First-principles data

We ran r2SCAN meta-GGA on BAlAs2 in P-3m1 and found that its conventional cell volume is 61.10 Å³ and its number of formula units Z is 1. We ran HSE06 hybrid DFT on LaFeMoC2 in I-4m2 and found that its unit cell volume (Z = 2) is 134.0 Å³. When Sc7Ag2Te2 in Imm2 is calculated with r2SCAN+rVV10, the cell volume V is 507.5 Å³ and the number of atoms in the cell is 22. When YIrAl in P-62m is calculated with WC, the cell volume is 168.9 Å³, the number of formula units Z is 3 and the volume per atom is 18.77 Å³. We ran DFT (PBEsol) on V3Mo2 in I4/mmm and found that its unit cell volume (10 atoms) is 137.8 Å³. When kagome CsTi3Bi5 is calculated with r2SCAN+rVV10, the cell volume V is 272.1 Å³ and the number of atoms in the cell is 9. When wurtzite CdS in P63mc is calculated with PET-OMAD-S (machine-learned potential), the cell volume V is 99.01 Å³ and the number of formula units Z is 2. We ran DFT (PBEsol) on Nb2Se in C2/m and found that its cell volume is 435.0 Å³, its number of formula units Z is 8 and its volume per atom is 18.13 Å³. When YPdF7 in P21/c is calculated with r2SCAN meta-GGA, the cell volume V is 492.8 Å³, the number of formula units Z is 4 and the volume per atom is 13.69 Å³. We ran DFT (PBEsol) on ZnHg3S4 in Amm2 and found that its conventional cell volume is 398.7 Å³ and its number of formula units Z is 2. When Zn4SeTe3 in Cmmm is calculated with r2SCAN meta-GGA, the volume of the unit cell is 357.7 Å³ and the number of formula units Z is 2. When TaNbW2 in Pmmm is calculated with r2SCAN meta-GGA, the unit cell volume (4 atoms) is 67.23 Å³ and the volume per atom is 16.81 Å³. We ran r2SCAN+U on Cr4V2O9 in P-3c1 and found that its conventional cell volume (Z = 2) is 296.1 Å³ and its volume per atom is 9.870 Å³. We ran Stillinger-Weber (force field) on Zn5S4Te in I-4m2 and found that its unit cell volume (20 atoms) is 433.6 Å³. When Pt4CuAl3 in P2/m is calculated with HSE03, the unit cell volume (8 atoms) is 113.1 Å³. When Ga3AlP4 in Amm2 is calculated with DFT-LDA, the unit cell volume is 316.6 Å³ and the number of atoms in the cell is 16. When Ni4GeSi3 in Pm is calculated with DFT (PBE), the unit cell volume (8 atoms) is 100.9 Å³. When ScWP2 in P3 is calculated with r2SCAN+rVV10, the unit cell volume is 612.7 Å³ and the number of atoms in the cell is 36. We ran r2SCAN+rVV10 on MoW2Se4Te2 in P3m1 and found that its unit cell volume (Z = 1) is 206.4 Å³. We ran HSE06 hybrid DFT on Ba4As2ClBr in P2/m and found that its unit-cell volume is 305.0 Å³ and its number of formula units Z is 1. We ran r2SCAN+D4 on BiSb2S2 in C2/m and found that its unit cell volume is 555.0 Å³ and its number of formula units Z is 4. We ran r2SCAN meta-GGA on Sc5Au4In in P4/mmm and found that its unit cell volume is 200.0 Å³ and its number of atoms in the cell is 10. When Y3WO7 in Cmcm is calculated with r2SCAN+U+rVV10, the cell volume V is 570.2 Å³, the number of atoms in the cell is 44 and the volume per atom is 12.96 Å³. When YSi in Cmcm is calculated with r2SCAN meta-GGA, the conventional cell volume is 349.0 Å³, the number of atoms in the cell is 16 and the volume per atom is 21.81 Å³.